Calculated properties

* V$_5$Ru$_6$Pt (Immm): r²SCAN reflectance at a wavelength of 450 nm 67 %, reflectance at a wavelength of 550 nm 65 %, reflectance at a wavelength of 633 nm 65 %, reflectance at a wavelength of 650 nm 65 %
* Ba$_4$As$_2$Te (I4$_1$/amd): r²SCAN+rVV10 calculated bandgap 0.94 eV
* ScSi2O6 (P2/c): r²SCAN formation enthalpy -3.03 eV per atom
* potassium monofluorophosphate (Pnma), (001) facet, O (out of OF) termination above F (out of OF), K, P, 2 O, K, K, 2 O, P, K, OF, OF and K, from the bulk band edges: r²SCAN surface ionization potential 6.34 eV
* Sc$_2$FeRu$_5$Si$_2$ (P4/mbm): r²SCAN electron occupation of the 3d subshell per scandium atom 1.7, occupied Sc 3d band centre relative to E$_F$ -2.13 eV, electron occupation of the 3d subshell per iron atom 6.4, occupied Fe 3d band centre relative to E$_F$ -3.34 eV, electron occupation of the 4d subshell per ruthenium atom 7.5, occupied Ru 4d band centre relative to E$_F$ -2.40 eV
* Zr$_4$GaC$_2$S (P$\bar{6}$m2): r²SCAN mean Bader charge on zirconium atoms 1.73 e, mean Bader charge on gallium atoms -1.10 e, mean Bader charge on carbon atoms -2.21 e, mean Bader charge on sulfur atoms -1.40 e
* CaMg8Rh4 (I4/mmm): r²SCAN plasma energy 4.32 eV, RMS Fermi velocity 6.04 ×10⁵ m/s, electrical resistivity times electron MFP 17.2 ×10⁻¹⁶ Ω m², min. plasma freq. 3.45 eV, maximum plasma frequency 4.70 eV, ρ × λ (best axis) 14.8 ×10⁻¹⁶ Ω m²
* Ca3Pd7As4 (C2/m): r²SCAN average interband dielectric loss factor ε″ over the 800–2500 nm band 31